Computed values

La₂Bi [I4/mmm] was studied in r2SCAN+rVV10, where its energy above the convex hull equals 0.0 meV per atom, its cohesive energy E_c equals 4.60 eV per atom, its crystallographic density D_x equals 7.98 g cm⁻³ and its formation energy per atom including spin-orbit coupling equals -0.910 eV per atom.
Within r2SCAN, NiCr₂Se₄ [C2/m] is found to have an energy above the convex hull of 4 meV per atom, a cohesive energy E_c of 3.80 eV per atom and a crystallographic density D_x of 6.04 g cm⁻³.
Rb₂GaAs₂ [P2₁/c] was studied in r2SCAN+rVV10, where its energy above the convex hull equals 0.0 meV per atom, its cohesive energy E_c equals 2.77 eV per atom and its crystallographic density D_x equals 3.86 g cm⁻³.
SrAl₂P₂ [P6₃/mmc] was studied in r2SCAN, where its energy above the convex hull equals 52 meV per atom, its cohesive energy E_c equals 4.01 eV per atom and its crystallographic density D_x equals 2.96 g cm⁻³.
Sr₂CuPdO₄ [P4/mmm] was studied in r2SCAN+U, where its energy above the convex hull equals 39 meV per atom and its crystallographic density D_x equals 6.23 g cm⁻³.
Within r2SCAN, YbSiN2 [P21/c] is found to have an energy above the convex hull of 86 meV per atom, a cohesive energy E_c of 5.45 eV per atom, a crystallographic density D_x of 7.60 g cm⁻³ and a formation energy per atom including spin-orbit coupling of -1.358 eV per atom.
LaMoO₄F [C2/m] was studied in r2SCAN, where its energy above the convex hull equals 29 meV per atom, its cohesive energy E_c equals 6.16 eV per atom and its crystallographic density D_x equals 4.05 g cm⁻³.
Within r2SCAN+rVV10, CoSBr [Pmmn] is found to have an energy above the convex hull of 63 meV per atom, a cohesive energy E_c of 3.69 eV per atom and a crystallographic density D_x of 4.84 g cm⁻³.
Ba₂Bi₂Si₄O₁₃ [C2/c] was studied in r2SCAN, where its energy above the convex hull equals 0.0 meV per atom, its cohesive energy E_c equals 5.81 eV per atom, its crystallographic density D_x equals 5.55 g cm⁻³ and its formation energy per atom including spin-orbit coupling equals -2.707 eV per atom.
In the lab, AgInS2 (chalcopyrite, I-42d) shows a density of 5 g/cm³ (low-temperature form). AgInS₂ [Pna2₁] was studied in r2SCAN, where its energy above the convex hull equals 0.0 meV per atom, its cohesive energy E_c equals 3.37 eV per atom and its crystallographic density D_x equals 4.83 g cm⁻³.
RbSnF₃ [P2₁/c] was studied in r2SCAN, where its energy above the convex hull equals 0.0 meV per atom, its cohesive energy E_c equals 4.03 eV per atom, its crystallographic density D_x equals 4.23 g cm⁻³ and its formation energy per atom including spin-orbit coupling equals -2.697 eV per atom.
HfW₂O₈ [P3̄m1] was studied in r2SCAN+rVV10, where its energy above the convex hull equals 77 meV per atom, its cohesive energy E_c equals 6.88 eV per atom, its crystallographic density D_x equals 6.62 g cm⁻³ and its formation energy per atom including spin-orbit coupling equals -2.662 eV per atom.
Within r2SCAN, La₂(CN₂)₃ [C2/m] is found to have an energy above the convex hull of 0.0 meV per atom, a cohesive energy E_c of 6.33 eV per atom and a crystallographic density D_x of 4.00 g cm⁻³.
Cs₃AlBi₂ [Ibam] was studied in r2SCAN+rVV10, where its energy above the convex hull equals 16 meV per atom, its cohesive energy E_c equals 2.35 eV per atom, its crystallographic density D_x equals 5.07 g cm⁻³ and its formation energy per atom including spin-orbit coupling equals -0.479 eV per atom.
CuMnInTe₃ [Cm] was studied in r2SCAN+rVV10, where its energy above the convex hull equals 24 meV per atom, its cohesive energy E_c equals 3.35 eV per atom, its crystallographic density D_x equals 5.66 g cm⁻³ and its formation energy per atom including spin-orbit coupling equals -0.379 eV per atom.
Within r2SCAN+rVV10, CsBaUSe₄ [Cmcm] is found to have an energy above the convex hull of 40 meV per atom, a cohesive energy E_c of 4.53 eV per atom, a crystallographic density D_x of 5.52 g cm⁻³ and a formation energy per atom including spin-orbit coupling of -1.715 eV per atom.
C₁₆H₁₄N₄S₂ [Pc] was studied in r2SCAN+rVV10, where its energy above the convex hull equals 234 meV per atom, its cohesive energy E_c equals 5.01 eV per atom and its crystallographic density D_x equals 1.49 g cm⁻³.
Rb₃ScU₂Se₆ [C2/m] was studied in r2SCAN+rVV10, where its energy above the convex hull equals 11 meV per atom, its cohesive energy E_c equals 4.60 eV per atom and its crystallographic density D_x equals 5.69 g cm⁻³.
Within r2SCAN, La₂SiO₄(CO₃) [P1̄] is found to have an energy above the convex hull of 0.0 meV per atom, a cohesive energy E_c of 6.73 eV per atom and a crystallographic density D_x of 5.04 g cm⁻³.
Li₄Co₂OF₇ [Pc] was studied in r2SCAN+U, where its energy above the convex hull equals 63 meV per atom and its crystallographic density D_x equals 3.41 g cm⁻³.
Within r2SCAN+rVV10, C₃₄H₃₁NO₂ [P1] is found to have an energy above the convex hull of 160 meV per atom, a cohesive energy E_c of 5.14 eV per atom and a crystallographic density D_x of 1.35 g cm⁻³.
C9H7FO2S [P-1] was studied in r2SCAN+rVV10, where its energy above the convex hull equals 367 meV per atom, its cohesive energy E_c equals 4.94 eV per atom and its crystallographic density D_x equals 1.61 g cm⁻³.
Within r2SCAN+rVV10, Rb2MnNp2S6 [C2/m] is found to have an energy above the convex hull of 34 meV per atom, a cohesive energy E_c of 4.67 eV per atom, a crystallographic density D_x of 4.76 g cm⁻³ and a formation energy per atom including spin-orbit coupling of -1.631 eV per atom.
KBaMnO4 [Pnma] was studied in r2SCAN+U, where its energy above the convex hull equals 0.0 meV per atom and its crystallographic density D_x equals 4.23 g cm⁻³.